DFT results

- ordered AlSb₀.₅P₀.₅ [I4̄2d], (101) surface plane, top layer a half-occupied layer of Al, then Sb: r2SCAN+rVV10 surface energy 1.2 J m⁻²